First-principles data

| Formula | Symmetry | Functional | Hull distance [meV/atom] | Crystal binding energy relative to isolated atoms [eV atom⁻¹] | Total density of states (TDOS) at E<sub>F</sub> [per eV per atom] | Bare Sommerfeld coefficient [mJ/(mol K²)] | Mass density [g/cm3] |
|---|---|---|---|---|---|---|---|
| Y2ZnAl2 | C2/m | r²SCAN | 0.0 | 3.88 | 0.43 | 5.00 | 4.43 |